Crystal; Symmetry; Method; Result
HfZr3Pb2As2; P3m1; HSEsol; "unit cell volume 175.5 Å³; number of atoms in the cell 8"
brown phase CuNd2BaO5; -; DFT-PBE; "unit cell volume 268.7 Å³; number of formula units Z 2"
CdPbSeTe; P2/m; PET-OMat-S (machine-learned potential); "unit cell volume (8 atoms) 235.9 Å³; volume per atom 29.49 Å³"
Li2CuAlP2; P-4m2; r2SCAN+rVV10; "unit cell volume 91.44 Å³; number of formula units Z 1"
Ru4SrBaP4; Cmmm; DFT-PBEsol; "unit cell volume 371.8 Å³; number of formula units Z 2"
UGe3; Pm-3m; DFT-PBEsol; "unit cell volume 71.08 Å³; number of formula units Z 1; volume per atom 17.77 Å³"
Ir2ThGe2; P4/nmm; DFT-r2SCAN; unit cell volume (10 atoms) 183.5 Å³
InPdBa; P-62m; DFT-PBEsol; unit cell volume (9 atoms) 233.5 Å³